* hexagonal boron nitride: vdW-DF-cx unit-cell volume (Z = 2) 35.24 Å³
* cubic tin(IV) sulfide (Fd$\bar{3}$m, no. 227): mBEEF unit-cell volume (Z = 16) 1157 Å³
* tetragonal RhAg$_4$ (I4/m, no. 87): DFT-LDA unit-cell volume (Z = 2) 155.2 Å³, volume per atom 15.52 Å³
* cubic strontium iodide (Fm$\bar{3}$m, no. 225): r2SCAN meta-GGA unit-cell volume (Z = 4) 519.6 Å³, volume per atom 43.30 Å³
* cubic dicobalt silicide (Fm$\bar{3}$m, no. 225): optB86b-vdW unit-cell volume 144.0 Å³, number of atoms in the cell 12
* rhombohedral Ga$_3$BiO$_7$ (R3m, no. 160): DFT (PBE) unit-cell volume (hexagonal axes) 423.9 Å³, number of atoms in the cell 33, volume per atom 12.84 Å³
* monoclinic Sc$_3$GaO (C2/c, no. 15): HISS unit-cell volume (Z = 4) 354.8 Å³, volume per atom 17.74 Å³
* tetragonal CaBeAs$_2$ (I4/mmm, no. 139): r2SCAN meta-GGA unit-cell volume (Z = 4) 304.8 Å³, volume per atom 19.05 Å³
* Sc6OsTe2 (P-62m): r2SCAN meta-GGA unit-cell volume (9 atoms) 200.0 Å³
* rutile-type CaBr2 (P42/mnm): HSE06 hybrid DFT unit-cell volume (6 atoms) 205.2 Å³
* monoclinic ordered Si$_{0.5}$Ge$_{2.5}$P$_4$ (Pm, no. 6): SevenNet-0 (machine-learned potential) unit-cell volume (14 atoms) 324.6 Å³
* monoclinic InGaSSe (Cm, no. 8): PET-OMat-S+D3(BJ) (machine-learned potential) unit-cell volume 190.7 Å³, number of formula units Z 2
* hexagonal Ti$_3$Ir$_3$Ge$_2$Si (P$\bar{6}$2m, no. 189): PET-OMat-S (machine-learned potential) unit-cell volume (Z = 1) 136.0 Å³, volume per atom 15.11 Å³
* HfZrC2 (P4/mmm): r2SCAN meta-GGA unit-cell volume (4 atoms) 51.13 Å³
* rhombohedral Au$_3$Cu$_2$ (R$\bar{3}$m, no. 166): HSE06 hybrid DFT unit-cell volume (hexagonal axes) 235.0 Å³, number of formula units Z 3
* orthorhombic CaCuIn$_2$ (Cmcm, no. 63): HSE06 hybrid DFT unit-cell volume 361.5 Å³, number of formula units Z 4
* orthorhombic GaAl$_3$P$_2$As$_2$ (Pmm2, no. 25): GFN1-xTB (tight binding) unit-cell volume 174.7 Å³, number of formula units Z 1
* monoclinic Sn$_2$Ge$_5$S$_7$ (C2/m, no. 12): DFT (PBEsol) unit-cell volume 572.2 Å³, number of formula units Z 2
* hexagonal MoRh$_8$ (P$\bar{6}$m2, no. 187): r2SCAN meta-GGA unit-cell volume (18 atoms) 249.7 Å³
* CdSnF6 (R-3): r2SCAN0 unit-cell volume (hexagonal axes) 372.0 Å³, number of formula units Z 3, volume per atom 15.50 Å³
* tetragonal Na$_7$Ba$_8$AgTe$_8$F$_8$ (P$\bar{4}$2m, no. 111): r2SCAN+rVV10 unit-cell volume (32 atoms) 853.8 Å³
* monoclinic Bi$_2$ScSbTe$_6$ (Pm, no. 6): rVV10 unit-cell volume 344.0 Å³, number of formula units Z 1, volume per atom 34.40 Å³
* orthorhombic Mg$_3$S$_2$Se (Immm, no. 71): DFT (PBE) unit-cell volume 231.0 Å³, number of atoms in the cell 12
* SbTe2I (Pmma): PET-MAD-S 1.6 (machine-learned potential) unit-cell volume 301.4 Å³, number of atoms in the cell 8
* monoclinic Sc$_5$GeTe$_5$ (C2/m, no. 12): r2SCAN meta-GGA unit-cell volume (Z = 2) 585.4 Å³
* trigonal TiWNbC$_3$ (P3m1, no. 156): r2SCAN+rVV10 unit-cell volume (6 atoms) 63.07 Å³
* trigonal BeCd$_2$Se$_3$ (P3m1, no. 156): PET-OMAD-S (machine-learned potential) unit-cell volume 290.5 Å³, number of formula units Z 2, volume per atom 24.21 Å³
* orthorhombic ZrTa$_3$Sn$_2$ (Fmm2, no. 42): r2SCAN meta-GGA unit-cell volume (24 atoms) 488.4 Å³, volume per atom 20.35 Å³
* cubic Ca$_2$RuH$_6$ (Fm$\bar{3}$m, no. 225): DFT (PBEsol) unit-cell volume 361.6 Å³, number of atoms in the cell 36
* trigonal ZrSeTe (P3m1, no. 156): PBE+D3(BJ) unit-cell volume (3 atoms) 79.38 Å³
* K2PbF4 (Pbam): r2SCAN meta-GGA unit-cell volume (Z = 2) 268.9 Å³, volume per atom 19.21 Å³
* Ca8Pd6CuAg (Fmm2): PET-OMAD-S (machine-learned potential) unit-cell volume (64 atoms) 1469 Å³, volume per atom 22.95 Å³